monoclinic GaFeLa2O6 (space group P2_1/c, monoclinic) / r2SCAN+U / energy separation to the next valence band of the same spin 0.23 eV
SrCaGe (space group Pnma) / r2SCAN / 1D u_rms(Sr) at 0 K 0.049 Å / 1D u_rms(Ca) at 0 K 0.054 Å / 1D u_rms(Ge) at 0 K 0.047 Å
trigonal IrFe8Nb3 (space group P3m1, trigonal) / r2SCAN + SOC / net spin magnetization 1.33 T
monoclinic ZrCrCuS4 (space group Cm, monoclinic) / r2SCAN / mean on-site interatomic force constant (IFC) for Cu 72 N/m / mean on-site interatomic force constant (IFC) for Cr 155 N/m / mean on-site interatomic force constant (IFC) for Zr 159 N/m / mean on-site interatomic force constant (IFC) for S 139 N/m